When a film of Ti(0001) on TiSi2(111) (C54 type) is calculated with r2SCAN+rVV10, the spacing is 1.54 Å.